SnS doped to 10^15.6 cm⁻³ with silver, grown at 300 °C in 10^0 bar of hydrogen with the anion chemical potential a fraction 1 of the way from the anion-poor to the anion-rich limit, and subsequently annealed at 250 °C was studied in VASP (PBEsol with hybrid band edges) (remark: hydrogen from H2 or its compound with the anion, whichever gives it the lower chemical potential), where its log10 of the free hole concentration p in cm⁻³ equals 18.29, its acceptor ionization energy EA equals 0.00140 eV, its log10 of the solubility limit in cm⁻³ equals 18.31 and its chemical-potential supersaturation equals -0.327 eV.

Within VASP (PBEsol), GaAs, doped with 10^18.33 cm⁻³ Be, grown at 500 °C with anion share 0.8 is found to have a log10 of the free hole concentration p in cm⁻³ of 18.33, a log₁₀(compensating charge density/cm⁻³) of 12.76, a log10 of the solubility limit in cm⁻³ of 20.43 and a chemical-potential supersaturation of -0.694 eV.

CdTe containing 10^20.7 Ag atoms/cm³, grown at 300 °C and anion richness 0 (0 = anion-poor, 1 = anion-rich) was studied in our DFT code (r2SCAN), where its log10 of the free hole concentration p in cm⁻³ equals 15.43, its log10 of the solubility limit in cm⁻³ equals 12.73 and its chemical-potential supersaturation equals 0.802 eV.

Within VASP (PBEsol), ZnSe, doped with 10^16.89 cm⁻³ N, grown at 1000 °C with anion share 0 is found to have a log10 of the free hole concentration p in cm⁻³ of 16.81, an acceptor ionization energy EA of 0.0820 eV, a log10 of the solubility limit in cm⁻³ of 19.16 and a chemical-potential supersaturation of -0.804 eV.

GaP containing 10^19.5 Be atoms/cm³, grown at 1000 °C and anion richness 0.55 (0 = anion-poor, 1 = anion-rich) was studied in VASP (PBEsol with hybrid band edges), where its log10 of the free hole concentration p in cm⁻³ equals 19.34, its acceptor ionization energy EA equals 0.0392 eV and its chemical-potential supersaturation equals -0.0417 eV.

Within VASP (PBEsol), MoS2 containing 10^19.3 Nb atoms/cm³, grown at 1100 °C and anion richness 1 (0 = anion-poor, 1 = anion-rich) is found to have a log10 of the free hole concentration p in cm⁻³ of 18.78, a log10 of the solubility limit in cm⁻³ of 20.89 and a chemical-potential supersaturation of -0.964 eV.

Within HSE (33% exact exchange) defect energies in mass action, GaP doped to 10^17.2 cm⁻³ with zinc, grown at 500 °C in 10^−2 bar of hydrogen with the anion chemical potential a fraction 0 of the way from the anion-poor to the anion-rich limit, and subsequently annealed at 500 °C is found to have a log10 of the free hole concentration p in cm⁻³ of 17.07.

Within HSE (33% exact exchange) defect energies in mass action, GaSb containing 10^18.77 Zn atoms/cm³, grown at 520 °C and anion richness 0.5 (0 = anion-poor, 1 = anion-rich) is found to have a log10 of the free hole concentration p in cm⁻³ of 18.77, a log10 of the solubility limit in cm⁻³ of 20.37 and a chemical-potential supersaturation of -0.654 eV.

Within HSE06 defect energies in mass action, GaSe containing 10^16.6 Cd atoms/cm³, grown at 740 °C and anion richness 1 (0 = anion-poor, 1 = anion-rich) is found to have a log10 of the free hole concentration p in cm⁻³ of 15.55, a log₁₀(compensating charge density/cm⁻³) of 13.62 and a chemical-potential supersaturation of -0.0349 eV.

Within our DFT code (r2SCAN), GaAs containing 10^19.3 Zn atoms/cm³, grown at 1000 °C and anion richness 0.68 (0 = anion-poor, 1 = anion-rich) is found to have a log10 of the free hole concentration p in cm⁻³ of 19.30, a log₁₀(compensating charge density/cm⁻³) of 15.35, a log10 of the solubility limit in cm⁻³ of 20.82 and a chemical-potential supersaturation of -0.910 eV.

SnS:Na,Pb ([Na] = 10^16.5 cm⁻³, [Pb] = 10^19.4 cm⁻³) grown at 350 °C with anion share 1 was studied in VASP (PBEsol with hybrid band edges), where its log10 of the free hole concentration p in cm⁻³ equals 18.61, its acceptor ionization energy EA equals 0.00140 eV, its log10 of the solubility limit in cm⁻³ equals 19.87 and its chemical-potential supersaturation equals -0.277 eV.

BP, doped with 10^19.7 cm⁻³ Be, grown at 725 °C with anion share 0.6 was studied in our DFT code (r2SCAN), where its log10 of the free hole concentration p in cm⁻³ equals 19.70, its acceptor ionization energy EA equals 0.0727 eV, its log₁₀(compensating charge density/cm⁻³) equals 13.82 and its chemical-potential supersaturation equals 0.767 eV.